Simulation summary

Compound  Symmetry  Functional  Result
Pd2SrAsP  I4mm  PET-MAD-S 1.6 (machine-learned potential)  volume of the conventional unit cell (Z = 2) 188.1 Å³
InAl3Sb4  P-43m  PET-OMAD-S (machine-learned potential)  volume of the conventional unit cell 242.7 Å³; number of formula units Z 1